* La3Pt8Ge (R3m): r2SCAN worst-axis resistivity scaling figure of merit ρ_0 × λ 24.4 ×10⁻¹⁶ Ω m²
* LiAgPd2F8 (Cmmm, no. 65): HSE06 largest sphere-integrated Pd moment magnitude 0.64 μB
* Ti4Ta9V5Ge6C12 (P3m1, no. 156): r2SCAN cell volume per atom 12.3 Å³/atom
* Ca2C3 (I-43d): r2SCAN formation energy from the elements -0.13 eV per atom
* orthorhombic perovskite YCoO3, conduction electrons: r²SCAN+U with spin–orbit coupling peak τ-scaled power factor σS²/τ at 300 K 27 ×10¹⁰ W/(m K² s), peak τ-scaled power factor σS²/τ at 600 K 61 ×10¹⁰ W/(m K² s), peak τ-scaled power factor σS²/τ at 900 K 84 ×10¹⁰ W/(m K² s)
* Sc2TiB6 (P6/mmm, no. 191): r2SCAN magnitude of C_Q(Ti) 16.5 MHz, highest-frequency Ti NQR line 3.53 MHz, main component V_zz of the EFG tensor at B 0.50 ×10²¹ V/m², B-site field-gradient asymmetry parameter 0.90, magnitude of C_Q(B) 0.492 MHz, highest-frequency B NQR line 0.277 MHz
* RbCeCdS3 (Cmcm, no. 63): r²SCAN+rVV10 formation energy from the elements -1.65 eV per atom
* SrF3 (P21/m): r2SCAN conduction-band effective mass 3.70 m0
* Mg5Rh6Te (Cmmm, no. 65): r2SCAN spectral extent of optical hyperbolicity 0.00 eV, average interband dielectric loss factor ε″ over the 800–2500 nm band 29
* SrNi3P3 (Pm-3n): r2SCAN optical absorption per unit volume of a small spherical particle in water between 400 and 700 nm 35 μm²/μm³, optical absorption per unit volume of a small spherical particle in water between 700 and 1350 nm 3.8 μm²/μm³
* Li3SbTe4 (I-42m, no. 121): HSE06 formation energy from the elements -0.63 eV per atom
* NaMnP (P4/nmm, no. 129), at 600 K: r2SCAN lattice contribution to the thermal conductivity parallel to a 3.4 W/(m K), b-direction phonon thermal conductivity k_ph 3.4 W/(m K), κ_ph ∥ c 1.5 W/(m K)
* Nb2PdSe2S4 (C2/m, no. 12), at 600 K: r²SCAN+rVV10 lattice contribution to the thermal conductivity parallel to a 1.3 W/(m K), b-direction phonon thermal conductivity k_ph 13 W/(m K), κ_ph ∥ c 5.6 W/(m K)
* Na3Ag(NO3)4 (R32, no. 155): r2SCAN effective hole mass parallel to the ab plane 5.0 m0, effective mass of holes in the c direction 9.3 m0
* InAlTe3 (Cc, no. 9), Si_Al center: HSE06 trap level E_t − E_v (1+/0) 1.26 eV, trap depth E_c − E_t (1+/0) 0.35 eV, trap level E_t − E_v (0/1−) 1.26 eV, trap depth E_c − E_t (0/1−) 0.35 eV
* Ni14SnSb (P4/mmm), 121Sb Mössbauer spectrum: r2SCAN isomer shift at Sb nuclei (InSb standard) 3.02 mm/s, Sb quadrupole coupling constant -1.24 mm/s, main component V_zz of the EFG tensor at Sb 2.82 ×10²¹ V/m², Sb-site field-gradient asymmetry parameter 0.00
* Fm-3m Ag(111) deposited on Fd-3m HfW2(110): r²SCAN+rVV10 interfacial work of separation 3.09 J/m^2, shortest interatomic distance across the interface 2.76 Å, contact potential difference 0.283 eV
* h-FeScO3: r²SCAN+U formation energy from the elements -2.80 eV per atom
* RaCd2Sb2 (P-3m1, no. 164), at 2 GPa: HSE06 frequency of the lowest Γ-point optical mode (negative values denote imaginary frequencies) 43.00 cm⁻¹
* Sc3Ru2Ir (P4/mmm): r2SCAN room-temperature resistivity 5.1 μΩ·cm
* BaxPb1−xTiO3 (x = 0.5)–CaSnO3 heterointerface, pseudomorphic on NaNbO3(001): a dielectric-dependent hybrid with spin–orbit coupling (remark: this method failed a lab check: barrier for electrons) conduction band offset (CaSnO3 relative to Ba0.5Pb0.5TiO3) 0.929 eV
* K5CuO2S (P4/mmm, no. 123): r²SCAN+rVV10 formation energy from the elements -1.23 eV per atom
* Sr3Ca5Mn8O24 (P4/mmm, no. 123): HSE06 largest sphere-integrated Mn moment magnitude 2.53 μB
* Ta2Co3Au2 (R-3m, no. 166), (0001) slab, 13.3 Å film: BEEF-vdW surface energy γ 1.07 J/m^2
* Y2FeIrO7 (Imma, no. 74): r²SCAN+U bulk elastic modulus 191 GPa
* KVO(PO4) (P2_12_12_1, no. 19): r²SCAN+U energy above the convex hull 26 meV atom⁻¹, calculated density 2.85 g/cm³
* C2/c Y2MoO6(010) deposited on P-43m Cu3VS4(110): r²SCAN+rVV10 interfacial work of separation 0.901 J/m^2, shortest interatomic distance across the interface 1.89 Å, interface dipole Δ 0.172 eV
* V3O5F (Amm2, no. 38): r²SCAN+U energy above the convex hull 6 meV atom⁻¹, calculated density 4.54 g/cm³
* L21 NdAg2In: r2SCAN F_vib(50 K) 15 meV atom⁻¹, F_vib(100 K) 6 meV atom⁻¹, F_vib(200 K) -26 meV atom⁻¹, F_vib(298 K) -71 meV atom⁻¹, F_vib(600 K) -252 meV atom⁻¹, F_vib(1000 K) -553 meV atom⁻¹
* Y5Mg4Zr (P4/mmm, no. 123): r2SCAN cell volume per atom 27.9 Å³/atom
* LaZn13 (Fm-3c, no. 226): r2SCAN stiffness matrix element C11 166 GPa, stiffness matrix element C12 57.4 GPa, stiffness matrix element C44 46.2 GPa
* K2EuWO4(PO4) (Ibca, no. 73): r2SCAN dE_g/dP 26.9 meV/GPa, calculated volume deformation potential of the band gap a_V -1.40 eV, calculated dE_g^dir/d ln V -1.33 eV, slope of ln(magnetic moment) vs. ln(volume) 0.11, K 52.3 GPa